Calculated properties

r2SCAN+U run on magnesium manganite (Imma), at T = 300 K finished: median mean free path of heat carriers = 71 nm, median phonon group velocity (heat-carrying modes) = 3.8 km s⁻¹, median relaxation time τ of the heat carriers = 17 ps
r²SCAN run on DyMoO4Cl (C2/m), at 300 K finished: median mean free path of heat carriers = 15 nm, median phonon group velocity (heat-carrying modes) = 2.6 km s⁻¹, median relaxation time τ of the heat carriers = 4.5 ps